Computed values

Q: What does r²SCAN+rVV10 give for PdSiSe3 (C2/m, No. 12)?
A: The convex hull distance ΔE_hull is 0.0 meV/atom, the E_coh per atom is 3.93 eV per atom and the crystal density is 5.17 g/cm³.